Computed values

RhNi6Au (space group P4/mmm) was studied in PBEsol, where its cell volume V (8 atoms) equals 93.48 Å³.